DFT results

IrMn (P4/mmm) | PBEsol+DMFT | electronic specific heat coefficient: 21.04 mJ/(mol K²)
CaCu2LaO5 (P4/mmm) | DFT-r2SCAN | E_hull: 57 meV per atom | cohesive energy (E_coh): 5.21 eV per atom | total DOS at the Fermi energy: 0.07 per eV per atom | unrenormalised electronic heat capacity coefficient: 1.44 mJ/(mol K²) | ρ_calc: 6.20 g/cc
Ba2CuO3 (Immm), +0.5% uniaxial deformation along [001] | PBEsol+DMFT | electronic specific heat coefficient: 1.998 mJ/(mol K²)
UCoSi2 (Cmcm) | DFT-r2SCAN | E_hull: 0.0 meV per atom | cohesive energy (E_coh): 5.46 eV per atom | total DOS at the Fermi energy: 0.60 per eV per atom | unrenormalised electronic heat capacity coefficient: 5.68 mJ/(mol K²) | ρ_calc: 9.14 g/cc | ΔEf with SOC: -0.591 eV per atom
Co3Cu5Pt4 (P3m1) | PBEsol+DMFT | electronic specific heat coefficient: 109.22 mJ/(mol K²)
RuOF3 (P212121) | DFT-r2SCAN | heat capacity Cv at 50 K: 15.0 J/(mol K) | heat capacity Cv at 100 K: 40.5 J/(mol K) | heat capacity Cv at 200 K: 77.0 J/(mol K) | heat capacity Cv at 298 K: 95.5 J/(mol K) | heat capacity Cv at 600 K: 115.5 J/(mol K) | heat capacity Cv at 1000 K: 121.0 J/(mol K)
K2Se3 (Cmc21) | r2SCAN+rVV10 | phonon entropy Sph(50 K): 37.0 J/(mol K) | phonon entropy Sph(100 K): 93.0 J/(mol K) | phonon entropy Sph(200 K): 168.0 J/(mol K) | phonon entropy Sph(298 K): 215.5 J/(mol K) | phonon entropy Sph(600 K): 301.0 J/(mol K) | phonon entropy Sph(1000 K): 364.5 J/(mol K)
NaNiP2Re (I-4m2) | DFT-r2SCAN | E_hull: 0.0 meV per atom | cohesive energy (E_coh): 4.51 eV per atom | total DOS at the Fermi energy: 0.27 per eV per atom | unrenormalised electronic heat capacity coefficient: 3.15 mJ/(mol K²) | ρ_calc: 6.29 g/cc | ΔEf with SOC: -0.484 eV per atom
CrF4Mg (C2/c) | r2SCAN+U | heat capacity Cv at 50 K: 19.2 J/(mol K) | heat capacity Cv at 100 K: 54.6 J/(mol K) | heat capacity Cv at 200 K: 102.6 J/(mol K) | heat capacity Cv at 298 K: 123.6 J/(mol K) | heat capacity Cv at 600 K: 142.2 J/(mol K) | heat capacity Cv at 1000 K: 147.0 J/(mol K)
AlGaSc3 (Cmcm) | DFT-r2SCAN | E_hull: 83 meV per atom | cohesive energy (E_coh): 4.15 eV per atom | total DOS at the Fermi energy: 0.47 per eV per atom | unrenormalised electronic heat capacity coefficient: 5.50 mJ/(mol K²) | ρ_calc: 3.82 g/cc
Sc4Ru3Si (P4/mmm) | DFT-r2SCAN | E_hull: 67 meV per atom | cohesive energy (E_coh): 5.61 eV per atom | total DOS at the Fermi energy: 0.50 per eV per atom | unrenormalised electronic heat capacity coefficient: 9.44 mJ/(mol K²) | ρ_calc: 6.39 g/cc
Ga2In2Mg5Pd (P4/mbm) | DFT-r2SCAN | E_hull: 77 meV per atom | cohesive energy (E_coh): 2.53 eV per atom | total DOS at the Fermi energy: 0.33 per eV per atom | unrenormalised electronic heat capacity coefficient: 7.7 mJ/(mol K²) | ρ_calc: 4.79 g/cc
amorphous Ga43Ge30Zn27 oxide | r2SCAN+rVV10 (remark: a learned potential made the glass) | vibrational contribution to the entropy at 300 K: 2.41 k_B per atom | phonon zero-point energy: 71.1 meV per atom
GaInNi (F-43m) | DFT-r2SCAN | E_hull: 102 meV per atom | cohesive energy (E_coh): 3.50 eV per atom | total DOS at the Fermi energy: 0.41 per eV per atom | unrenormalised electronic heat capacity coefficient: 2.91 mJ/(mol K²) | ρ_calc: 7.81 g/cc
GeIr3Y4 (Pmm2) | DFT-r2SCAN | E_hull: 42 meV per atom | cohesive energy (E_coh): 6.09 eV per atom | total DOS at the Fermi energy: 0.49 per eV per atom | unrenormalised electronic heat capacity coefficient: 9.12 mJ/(mol K²) | ρ_calc: 9.54 g/cc | ΔEf with SOC: -0.858 eV per atom
Mg4RhZn (I4/mcm) | DFT-r2SCAN | E_hull: 62 meV per atom | cohesive energy (E_coh): 2.54 eV per atom | total DOS at the Fermi energy: 0.42 per eV per atom | unrenormalised electronic heat capacity coefficient: 6.00 mJ/(mol K²) | ρ_calc: 3.86 g/cc
cubic O3Pm2 | DFT-r2SCAN | phonon entropy Sph(50 K): 8.5 J/(mol K) | phonon entropy Sph(100 K): 30.5 J/(mol K) | phonon entropy Sph(200 K): 77.5 J/(mol K) | phonon entropy Sph(298 K): 116.0 J/(mol K) | phonon entropy Sph(600 K): 194.5 J/(mol K) | phonon entropy Sph(1000 K): 256.5 J/(mol K)
Ca5O6V (C2/m) | r2SCAN+U | volume V at T = 300 K: 13.24 A^3/atom | mass density at 300 K: 3.63 g/cc | static-lattice bulk modulus: 125 GPa | 0 K bulk modulus: 121 GPa | 300 K bulk modulus: 119 GPa | isobaric heat capacity at 300 K: 253 J/(mol K)
W2Ir3Co3 (P-6m2), -0.75% biaxial strain in the (11-20) plane | PBEsol+DMFT | electronic specific heat coefficient: 24.088 mJ/(mol K²)
Ag6In2Mg3 (C2/m) | DFT-r2SCAN | E_hull: 64 meV per atom | cohesive energy (E_coh): 2.56 eV per atom | total DOS at the Fermi energy: 0.29 per eV per atom | unrenormalised electronic heat capacity coefficient: 7.5 mJ/(mol K²) | ρ_calc: 7.49 g/cc
Cu2Ag3 (P4/nmm) | DFT-r2SCAN | E_hull: 39 meV per atom | cohesive energy (E_coh): 3.24 eV per atom | total DOS at the Fermi energy: 0.29 per eV per atom | unrenormalised electronic heat capacity coefficient: 3.35 mJ/(mol K²) | ρ_calc: 10 g/cc
Sb2Se5Sn2 (P-3m1) | r2SCAN+rVV10 | heat capacity Cv at 50 K: 123.3 J/(mol K) | heat capacity Cv at 100 K: 188.1 J/(mol K) | heat capacity Cv at 200 K: 214.2 J/(mol K) | heat capacity Cv at 298 K: 219.6 J/(mol K) | heat capacity Cv at 600 K: 223.2 J/(mol K) | heat capacity Cv at 1000 K: 224.1 J/(mol K)
BaAg4Te3 (P4/mmm) | r2SCAN+rVV10 | heat capacity Cv at 50 K: 134.4 J/(mol K) | heat capacity Cv at 100 K: 177.6 J/(mol K) | heat capacity Cv at 200 K: 193.6 J/(mol K) | heat capacity Cv at 298 K: 196.8 J/(mol K) | heat capacity Cv at 600 K: 199.2 J/(mol K) | heat capacity Cv at 1000 K: 199.2 J/(mol K)
Zr2NiAl3 (P63/mmc) | DFT-r2SCAN | E_hull: 9 meV per atom | cohesive energy (E_coh): 5.10 eV per atom | total DOS at the Fermi energy: 0.60 per eV per atom | unrenormalised electronic heat capacity coefficient: 8.52 mJ/(mol K²) | ρ_calc: 5.38 g/cc
Ag2FeLa8 (C2/m) | DFT-r2SCAN | E_hull: 113 meV per atom | cohesive energy (E_coh): 3.79 eV per atom | total DOS at the Fermi energy: 0.88 per eV per atom | unrenormalised electronic heat capacity coefficient: 22.8 mJ/(mol K²) | ρ_calc: 6.34 g/cc
La2STe (R-3m) | r2SCAN+rVV10 | E_hull: 2 meV per atom | cohesive energy (E_coh): 5.66 eV per atom | total DOS at the Fermi energy: 0.30 per eV per atom | unrenormalised electronic heat capacity coefficient: 2.88 mJ/(mol K²) | ρ_calc: 6.19 g/cc | ΔEf with SOC: -2.150 eV per atom
CoLa2Sn2 (C2/m) | DFT-r2SCAN | E_hull: 123 meV per atom | cohesive energy (E_coh): 4.43 eV per atom | total DOS at the Fermi energy: 0.32 per eV per atom | unrenormalised electronic heat capacity coefficient: 3.80 mJ/(mol K²) | ρ_calc: 6.94 g/cc | ΔEf with SOC: -0.616 eV per atom
Cr5Ir4 (I4/mmm) | PBEsol+DMFT | electronic specific heat coefficient: 42.021 mJ/(mol K²)
Ir3TaZr2 (Immm) | DFT-r2SCAN | E_hull: 0.0 meV per atom | cohesive energy (E_coh): 7.67 eV per atom | total DOS at the Fermi energy: 0.32 per eV per atom | unrenormalised electronic heat capacity coefficient: 4.50 mJ/(mol K²) | ρ_calc: 14.57 g/cc | ΔEf with SOC: -0.882 eV per atom
Mg3MnPt4 (Pmma) | DFT-r2SCAN | E_hull: 40 meV per atom | cohesive energy (E_coh): 4.72 eV per atom | total DOS at the Fermi energy: 0.21 per eV per atom | unrenormalised electronic heat capacity coefficient: 3.92 mJ/(mol K²) | ρ_calc: 12.29 g/cc | ΔEf with SOC: -0.796 eV per atom
CCaFeP (P4/nmm) | PBEsol+DMFT | electronic specific heat coefficient: 27.808 mJ/(mol K²)
Cu3HfSe4 (P-43m) | DFT-r2SCAN | E_hull: 74 meV per atom | cohesive energy (E_coh): 4.15 eV per atom | total DOS at the Fermi energy: 0.96 per eV per atom | unrenormalised electronic heat capacity coefficient: 18.16 mJ/(mol K²) | ρ_calc: 6.18 g/cc | ΔEf with SOC: -0.628 eV per atom